crystal & space group & functional & remark & total spin moment [μB/formula unit] \\
\hline
Ga3Mg3LiTe8 & #81 & r2SCAN & - & 0.00 \\
CuBa2TeO6 & #12 & r²SCAN0 & in its own antiferromagnetic order & 0.00 \\